formula & symmetry & functional & result \\
\hline
Zr6FeGe2 & P-62m, no. 189 & r2SCAN & formation energy -0.50 eV atom⁻¹ \\
SrCaIr2Al6 & Amm2 & PET-OMat-S (machine-learned potential) & Voigt–Reuss–Hill shear modulus 27.44 GPa; polycrystalline Young's modulus (Hill) 73.41 GPa; Voigt-Reuss-Hill Poisson ratio ν_VRH 0.338; longitudinal acoustic velocity (polycrystalline average) 4.522 km/s; isotropic aggregate VS 2.238 km/s; Debye characteristic temperature from elastic data 273.6 K \\